compound & symmetry & theory & density of states within about 0.2 eV of the Fermi energy [states/eV per atom] & average electron speed at the Fermi level [10⁵ m/s] \\
\hline
silicon monoarsenide & I4mm & HISS & 0.165 & 18.23 \\